Simulation summary

Calculations on a (0001)-oriented surface of Ru₄Rh₃ in P6₃/m, no. 176 (10.7 Å thick film) with DFT (r2SCAN) yield a work function of 5.1 eV.

With the study of doping limits (r2SCAN, against HSE06's band edges), we obtain for Dy₂Se₃ in Pnma, no. 62 a n-type doping limit below the conduction-band bottom of -1.22 eV, a p-type doping limit above the valence-band top of -0.15 eV and a higher doping limit of -0.15 eV.